Calculated properties

According to r2SCAN+U, CrCoLa$_2$O$_6$ (R-3, #148) has a La root mean square displacement (1D RMSD) at 298 K of 0.068 Å, a Co root mean square displacement (1D RMSD) at 298 K of 0.050 Å, a Cr root mean square displacement (1D RMSD) at 298 K of 0.053 Å and an O root mean square displacement (1D RMSD) at 298 K of 0.083 Å.